Sc2ZrGa2 (P4/mbm, No. 127) by r2SCAN -> electrons per atom (filled shells, Ga 4p) 2.6, band centre from the Fermi level (filled shells, Ga 4p) -2.12 eV
WPt5 (Cmmm, No. 65) by r2SCAN -> reflectance (450 nm) 66 %, reflectance (550 nm) 68 %, reflectance (633 nm) 67 %, reflectance (650 nm) 66 %
ordered MgSe0.5Te0.5 (P3m1, No. 156), under biaxial strain of -1.5% in the (0001) plane by GLLB-SC -> calculated band gap 3.60 eV
Co3Si (P6_3/mmc, No. 194) by r2SCAN -> energy of formation -0.14 eV/atom